Computed values

BiTa8V7O40 (Cm) / r2SCANh / cell volume (112 atoms): 1837 Å³ / volume per atom: 16.40 Å³
SrBa4Se4S (Immm) / r2SCAN / unit cell volume: 697.5 Å³ / number of atoms in the cell: 20
Cu2Te (Fm-3m) / PET-OMAD-S (machine-learned potential) / volume of the conventional unit cell: 224.1 Å³ / number of atoms in the cell: 12 / volume per atom: 18.68 Å³
Sc4SiTe (C2/c) / r2SCAN / volume of the conventional unit cell (Z = 4): 519.6 Å³ / volume per atom: 21.65 Å³
ScNbZn4 (F-43m) / PBEsol / unit-cell volume (Z = 4): 367.6 Å³
LiNbO3 (Pm-3m) / MACE-MPA-0+D3(BJ) (machine-learned potential) / conventional cell volume: 62.87 Å³ / number of atoms in the cell: 5
CaYZn2Al2 (P-3m1) / r2SCAN / volume of the conventional unit cell (Z = 1): 129.1 Å³
ScSiO (R-3m) / PBEsol / unit-cell volume (hexagonal axes): 259.2 Å³ / number of formula units Z: 6
CdBeSeTe (P3m1) / MACE-MPA-0 (machine-learned potential) / volume of the unit cell: 104.8 Å³ / number of atoms in the cell: 4
ReFeRhGe (F-43m) / MACE-MPA-0 (machine-learned potential) / volume of the conventional unit cell: 222.2 Å³ / number of atoms in the cell: 16
CaRu2Si2 (I4/mmm) / r2SCAN+rVV10 / unit cell volume (Z = 2): 167.1 Å³ / volume per atom: 16.71 Å³
LuFe2Co (R-3m) / r2SCAN / unit cell volume (hexagonal axes, 36 atoms): 531.4 Å³ / volume per atom: 14.76 Å³
hexagonal InN / SevenNet-l3i5+D3(BJ) (machine-learned potential) / unit-cell volume: 63.15 Å³ / number of formula units Z: 2
NbCrN (P4/nmm) / MACE-MPA-0 (machine-learned potential) / unit-cell volume (6 atoms): 67.97 Å³ / volume per atom: 11.33 Å³
CsZr2P3 (P-3m1) / r2SCAN+rVV10 / unit cell volume: 142.8 Å³ / number of formula units Z: 1
Mg2Si (I4/mcm) / PBE / cell volume V (12 atoms): 236.2 Å³
SnZn5Te6 (P3m1) / r2SCAN / volume of the unit cell: 369.9 Å³ / number of atoms in the cell: 12
HfSiTe (P4/nmm) / optB86b-vdW / cell volume V (6 atoms): 131.0 Å³ / volume per atom: 21.84 Å³
LiCaSb2 (P4/nmm) / r2SCAN+rVV10 / unit cell volume (8 atoms): 202.8 Å³
ScInSe2O6F2 (Pm) / PBEsol / volume of the conventional unit cell (Z = 1): 175.4 Å³
Ca2TiReO6 (P2_1/c) / HSE06 / volume of the unit cell: 228.0 Å³ / number of formula units Z: 2
Pb2Sn2SeSTe2 (Pm) / r2SCAN / volume of the unit cell: 244.4 Å³ / number of formula units Z: 1
Ti6MoW3Al2 (I4mm) / EAM (force field) (remark: doubtful: it relaxed to a cell whose proportions differ from the given one's by over 8%) / volume of the conventional unit cell: 407.7 Å³ / number of formula units Z: 2 / volume per atom: 16.99 Å³
CuAl2-type Mo2B / PET-OMAD-S (machine-learned potential) / unit cell volume: 143.3 Å³ / number of formula units Z: 4
MgCd3Te4 (Amm2) / PET-OMat-S (machine-learned potential) / cell volume V: 574.0 Å³ / number of formula units Z: 2 / volume per atom: 35.87 Å³
Ca2Rh5Sn4 (Fmmm) / r2SCAN / unit cell volume (Z = 4): 932.8 Å³
TaBS (Cmcm) / r2SCAN+rVV10 / unit cell volume (12 atoms): 163.4 Å³
Pb5S4Se (Immm) / PET-OMAD-S (machine-learned potential) / unit cell volume: 525.4 Å³ / number of atoms in the cell: 20 / volume per atom: 26.27 Å³
Co3NiSi8 (Pm-3m) / PBE / cell volume: 154.9 Å³ / number of formula units Z: 1
PdNiSi (F-43m) / LDA / unit cell volume (Z = 4): 164.8 Å³
BaRh6As4 (I4/mmm) / r2SCAN / unit-cell volume (Z = 2): 397.1 Å³ / volume per atom: 18.05 Å³
YZrNO2 (I2_12_12_1) / r2SCAN / unit cell volume: 266.8 Å³ / number of atoms in the cell: 20